Calculated properties

* BaGeTeO6 (space group P312), at 600 K: DFT-r2SCAN lattice thermal conductivity 4.0 W/(m K), isotopically pure lattice thermal conductivity 4.1 W/(m K), lattice thermal conductivity in 100 nm grains 3.3 W/(m K), lattice thermal diffusivity 1.6 mm²/s, isochoric heat capacity 2.58 MJ/(m³ K), heat capacity weighted anharmonic linewidth percent of frequency 2.5